DFT results

At the HSE06 level, a Se substitutional on O (Se_{O}) (site 2 of 2) in monoclinic AuPO4 [C2/c] (12.5% Se doping) shows a calculated E_LUMO − E_HOMO of 2.453 eV. At the PBEsol level, Si substituting for Sb in Cs2TlSb [Imm2] (1 in 9) shows a calculated E_LUMO − E_HOMO of 0.000 eV.